DFT results

ordered K<sub>0.875</sub>Li<sub>0.125</sub>Si [#205] by r2SCAN => unit cell volume 1953 Å³, number of atoms in the cell 64